Calculations on Zn2ScO2(PO4) (C2/c) with r2SCAN meta-GGA yield an avg. Bader vol. (Zn) of 11.1 Å^3, an avg. Bader vol. (Sc) of 8.4 Å^3, an avg. Bader vol. (P) of 2.6 Å^3 and an avg. Bader vol. (O) of 13.7 Å^3. Calculations on BaMgGa (Pnma, orthorhombic) with r2SCAN meta-GGA yield a modulus of the magnesium nuclear quadrupole coupling e²Qq/h of 1.73 MHz, a highest Mg NQR frequency of 0.477 MHz, a Vzz at the Ga nucleus of 2.15 ×10²¹ V/m², an EFG asymmetry parameter η at the Ga site of 0.06, a modulus of the gallium nuclear quadrupole coupling e²Qq/h of 8.89 MHz and a highest Ga NQR frequency of 4.45 MHz. Calculations on PrCoAl4 (Pmma) with r2SCAN+SOC (remark: The undoped crystal's own electrons and holes change the coefficient by 10 μV/K or more up to 10²¹ per cm³ at 300 K, up to 10²¹ at 600 K and up to 10²¹ at 900 K, and the second set's often at heavier doping and lower temperature too. Those values, of which some even have their sign reversed, hang on the overlap, and on giving electrons and holes the same relaxation time. In the DFT code and without spin-orbit coupling, HSE06 gives these bands no gap) yield a thermopower S (undoped, c direction, 300 K) of -9 μV K⁻¹, a thermopower S (undoped, c direction, 600 K) of -7 μV K⁻¹ and a thermopower S (undoped, c direction, 900 K) of 1 μV K⁻¹. With r2SCAN meta-GGA, we obtain for Bi₂(CO₃)₃ (I2₁3, cubic) a κL,min of 0.64 W/(m·K). Calculations on TbMnO3 (Pnma) with B3LYP yield an E_f of -3.0 eV per atom. With r2SCAN meta-GGA, we obtain for La₂Rh₃Pt (R3̄m, rhombohedral) an optical absorption per unit volume of a small spherical particle in water between 400 and 700 nm of 13 μm²/μm³ and an optical absorption per unit volume of a small spherical particle in water between 700 and 1350 nm of 3.1 μm²/μm³. With r2SCAN meta-GGA, we obtain for Nb₆C (P1̄, triclinic) an E_f of -0.2 eV per atom. With r2SCAN meta-GGA, we obtain for CuZnSb (F4̄3m, cubic) an unscreened Drude plasma energy of 5.84 eV, a lowest plasmon frequency of 14.77 eV, a solar absorptance αs (opaque) of 41 %, a visible light transmittance of a 10 nm film of 11 % and a mean imaginary part of the interband dielectric function from 800 to 2500 nm of 5.8.